DFT results

| formula | symmetry | case | theory | remark | highest-frequency Γ mode without LO–TO splitting [cm-1] |
|---|---|---|---|---|---|
| B2 RuGa | Pm-3m | +2% biaxial strain in the (110) plane, other dimensions held | LDA | without LO-TO splitting | 213 |